With DFT-r2SCAN, we obtain for rhombohedral U$_2$PS in R$\bar{3}$m an average interband contribution to Im(ε) in the 800–2500 nm range of 18. With DFT-r2SCAN, we obtain for Y6GeAs3S2 in C2/m an average interband contribution to Im(ε) in the 800–2500 nm range of 6.0. With DFT-r2SCAN, we obtain for hexagonal ordered Zr$_{0.5}$Ti$_{0.5}$Sb$_{0.5}$P$_{0.5}$ in P6$_3$mc an average interband contribution to Im(ε) in the 800–2500 nm range of 34. Calculations on LaScRuGe2 in I-4m2 with DFT-r2SCAN yield an average interband contribution to Im(ε) in the 800–2500 nm range of 20. Calculations on monoclinic Ni$_3$PdSi$_4$ in P2$_1$/m with DFT-r2SCAN yield an average interband contribution to Im(ε) in the 800–2500 nm range of 17. Calculations on tetragonal Hf$_3$TcRu$_2$ in P4/mmm with DFT-r2SCAN yield an average interband contribution to Im(ε) in the 800–2500 nm range of 12. Calculations on SrZrIr₂Al in I4̄m2, #119 with DFT-r2SCAN yield an average interband contribution to Im(ε) in the 800–2500 nm range of 26. Calculations on tetragonal LaNiRuP$_2$ in I$\bar{4}$m2 with DFT-r2SCAN yield an average interband contribution to Im(ε) in the 800–2500 nm range of 41.